DFT results

Ti3O3N2 (space group Cm) was studied in r2SCAN (remark: without LO-TO splitting), where its maximum zone-center phonon frequency (no LO-TO splitting) equals 769 cm⁻¹. bismuth tetratitanate (Bi2Ti4O11) (space group C2/m) (-2% (001) biaxial strain) was studied in HSE06 (remark: without LO-TO splitting), where its maximum zone-center phonon frequency (no LO-TO splitting) equals 925 cm⁻¹. Within rVV10, SnBr2 (space group C2/m) (at 6 GPa) (remark: without LO-TO splitting) is found to have a maximum zone-center phonon frequency (no LO-TO splitting) of 170 cm⁻¹. Within r2SCAN+rVV10, Ba3FeS5 (space group Pnma) (remark: without LO-TO splitting) is found to have a maximum zone-center phonon frequency (no LO-TO splitting) of 412 cm⁻¹. Within r2SCAN, WO3 (space group Pm-3m) (remark: has imaginary modes; without LO-TO splitting) is found to have a maximum zone-center phonon frequency (no LO-TO splitting) of 576 cm⁻¹. hafnium diantimonide (HfSb2) (space group I4/mcm) was studied in PBEsol (remark: without LO-TO splitting), where its maximum zone-center phonon frequency (no LO-TO splitting) equals 204 cm⁻¹. Within r2SCAN, MgHgZn3Te5 (space group R3m) (remark: without LO-TO splitting) is found to have a maximum zone-center phonon frequency (no LO-TO splitting) of 280 cm⁻¹. Within r2SCAN, Zn2SnSe4 (space group I-42m) (remark: without LO-TO splitting) is found to have a maximum zone-center phonon frequency (no LO-TO splitting) of 234 cm⁻¹. C18H19I2FeN6O3S2 (space group Cc) was studied in rVV10 (remark: without LO-TO splitting), where its maximum zone-center phonon frequency (no LO-TO splitting) equals 3486 cm⁻¹. Within r2SCAN, Si4GeSn3 (space group P2) (+2.4% uniaxial strain along [001], other dimensions held) (remark: without LO-TO splitting) is found to have a maximum zone-center phonon frequency (no LO-TO splitting) of 406 cm⁻¹. Within HSE06, Sb3AsNb4O16 (space group P1) (remark: without LO-TO splitting) is found to have a maximum zone-center phonon frequency (no LO-TO splitting) of 942 cm⁻¹. Within rVV10, RuNi3Al4 (space group P4/mmm) (remark: without LO-TO splitting) is found to have a maximum zone-center phonon frequency (no LO-TO splitting) of 405 cm⁻¹. Ba2Zn2SiGe (space group P-6m2) was studied in PBEsol (remark: without LO-TO splitting), where its maximum zone-center phonon frequency (no LO-TO splitting) equals 255 cm⁻¹. MnV3(PO4)4 (space group Pm) was studied in PBEsol+U (remark: without LO-TO splitting), where its maximum zone-center phonon frequency (no LO-TO splitting) equals 1175 cm⁻¹. barium hexafluorohafnate (BaHfF6) (space group Cmme) was studied in r2SCAN (remark: has imaginary modes; without LO-TO splitting), where its maximum zone-center phonon frequency (no LO-TO splitting) equals 565 cm⁻¹. Within PET-OMAD-S (machine-learned potential), RbCsMgBrCl3 (space group I4mm) (+2% (001) biaxial strain) (remark: without LO-TO splitting) is found to have a maximum zone-center phonon frequency (no LO-TO splitting) of 281 cm⁻¹. HfSi6CGe6 (space group Cm) was studied in PET-OMAD-S (machine-learned potential) (remark: without LO-TO splitting), where its maximum zone-center phonon frequency (no LO-TO splitting) equals 745 cm⁻¹. Within PET-MAD-S 1.6+D3(BJ) (machine-learned potential), Ga4Al4TeSe7 (space group P3m1) (-1% uniaxial strain along [11-20]) (remark: without LO-TO splitting) is found to have a maximum zone-center phonon frequency (no LO-TO splitting) of 442 cm⁻¹. Within r2SCAN, RbLaTl2I6 (space group R3) (remark: without LO-TO splitting) is found to have a maximum zone-center phonon frequency (no LO-TO splitting) of 126 cm⁻¹. Within PBEsol, cobalt distannide (CoSn2) (space group Fm-3m) (under biaxial strain of +1% in the (001) plane, other dimensions fixed) (remark: without LO-TO splitting) is found to have a maximum zone-center phonon frequency (no LO-TO splitting) of 175 cm⁻¹. Within PBEsol, L12 ZrRh3 (space group Pm-3m) (+2.4% (111) biaxial strain) (remark: without LO-TO splitting) is found to have a maximum zone-center phonon frequency (no LO-TO splitting) of 208 cm⁻¹. Rb6H4IBr (space group C2/m) was studied in PBEsol (remark: without LO-TO splitting), where its maximum zone-center phonon frequency (no LO-TO splitting) equals 652 cm⁻¹. Within LDA, U2OsC2 (space group I4/mmm) (remark: without LO-TO splitting) is found to have a maximum zone-center phonon frequency (no LO-TO splitting) of 647 cm⁻¹. RhAsS (space group Pca21) was studied in r2SCAN (remark: without LO-TO splitting), where its maximum zone-center phonon frequency (no LO-TO splitting) equals 386 cm⁻¹.